Calculated properties

K4H3I [Pm-3m, No. 221] was studied in PBEsol (remark: doubtful: the cell and its end members may not have kept one structure), where its mixing energy relative to KI and KH in the Fm-3m structure equals 136.4 meV per atom.